[the study of doping limits (r2SCAN+rVV10, against HSE06's band edges)] tetragonal LiBeP (space group No. 129): p-type doping limit above the valence-band top = -0.73 eV, n-type doping limit below the conduction-band bottom = 0.32 eV
[the study of doping limits (r2SCAN, against HSE06's band edges)] orthorhombic ZnPt₃O₆ (space group No. 65): p-type doping limit above the valence-band top = -0.96 eV, n-type doping limit below the conduction-band bottom = 0.55 eV